DFT results

With vdW-DF, we obtain for BaSrVO4 (Cmcm, #63) (remark: other calculations of this phase find no net moment) a net moment of 0.88 μB/formula unit.
Calculations on Hf3C2 (P-3m1, #164) with r2SCAN+D4 yield a total magnetic moment of 0.00 μB per formula unit.
With r2SCAN, we obtain for Na2Mn2SnS6 (C2/m) a total spin moment of 0.00 μB per formula unit.
Calculations on Ac2OsSiAs (P4/nmm) with r2SCAN yield a total moment μ_tot of 0.00 μB per formula unit.